DFT results

Calculations on Mg3HgN2O in P4/mmm with HSE06 yield a volume of the conventional unit cell of 82.91 Å³, a number of atoms in the cell of 7 and a volume per atom of 11.84 Å³. Calculations on NiMn₂O₃ in P3̄m1 with PBE yield a unit cell volume (6 atoms) of 61.50 Å³. Calculations on HfMoN in P4/nmm with r2SCAN yield a unit-cell volume of 78.85 Å³ and a number of atoms in the cell of 6. Calculations on WDyO₄Br in P1̄ with r2SCAN yield a unit cell volume (28 atoms) of 499.2 Å³ and a volume per atom of 17.83 Å³. Calculations on KBH4 in P42/nmc with BLYP yield a unit-cell volume (12 atoms) of 157.7 Å³. With r2SCAN, we obtain for CuPd₃Sr₂Si₄ in P4̄m2 a unit-cell volume (Z = 1) of 182.7 Å³. With PET-MAD-S 1.6 (machine-learned potential), we obtain for CuPtAsS₂ in Cmc2₁ a cell volume V (Z = 4) of 352.2 Å³. Calculations on GaCuSe₂ in P6₃/mmc with MACE-MPA-0 (machine-learned potential) yield a unit-cell volume (8 atoms) of 187.3 Å³ and a volume per atom of 23.42 Å³. Calculations on Al₆Cu₂Nb₃Ti in R3m with r2SCAN yield a conventional cell volume (hexagonal axes) of 542.2 Å³ and a number of atoms in the cell of 36. With r2SCAN, we obtain for Au₃Pt in P4/mmm a cell volume V (Z = 1) of 67.63 Å³ and a volume per atom of 16.91 Å³. With MACE-MPA-0+D3(BJ) (machine-learned potential), we obtain for CBrAs in R3m a conventional cell volume (hexagonal axes) of 320.3 Å³, a number of formula units Z of 3 and a volume per atom of 35.59 Å³. Calculations on BiTeAt in P3m1 with r²SCAN+rVV10 yield a unit cell volume (Z = 1) of 118.2 Å³. With PBEsol, we obtain for SrGeSO₆ in P312 a unit cell volume of 105.5 Å³ and a number of atoms in the cell of 9. With Stillinger-Weber (force field), we obtain for Zn₃CdTeSSe₂ in Amm2 a volume of the unit cell of 392.5 Å³ and a number of atoms in the cell of 16. Calculations on SnPbAs₂ in R3m with PET-OMat-S+D3(BJ) (machine-learned potential) yield a volume of the conventional unit cell (hexagonal axes) of 405.8 Å³, a number of atoms in the cell of 12 and a volume per atom of 33.82 Å³. Calculations on Al₃RhMg₂ in P6₃/mmc with PET-OMat-S (machine-learned potential) yield a unit cell volume (12 atoms) of 203.4 Å³. Calculations on cubic antiperovskite SnCa₃O with PBEsol yield a cell volume (Z = 1) of 109.2 Å³ and a volume per atom of 21.84 Å³. Calculations on ScCu₂LaO₂Se₂ in P4mm with r2SCAN yield a volume of the conventional unit cell (8 atoms) of 132.0 Å³ and a volume per atom of 16.50 Å³. Calculations on ZrLaN₂ in R3̄m with r2SCAN yield a unit cell volume (hexagonal axes) of 175.4 Å³, a number of atoms in the cell of 12 and a volume per atom of 14.62 Å³. Calculations on Cu₁₀MgY in R3m with r2SCAN yield a volume of the unit cell (hexagonal axes) of 490.3 Å³, a number of atoms in the cell of 36 and a volume per atom of 13.62 Å³. With r²SCAN+rVV10, we obtain for UMnBa₂Te₅ in Cmc2₁ a volume of the unit cell (Z = 4) of 1284 Å³. Calculations on CO₂ in C2/c with rVV10 yield a unit cell volume (Z = 4) of 182.0 Å³ and a volume per atom of 15.16 Å³. Calculations on Pd₄BaGe₄ in I4/m with r2SCAN yield a unit cell volume (Z = 2) of 359.1 Å³. With r²SCAN+U, we obtain for Mn₂Rb₃Sb₂F₁₃ in C2/m a conventional cell volume (Z = 2) of 660.0 Å³ and a volume per atom of 16.50 Å³.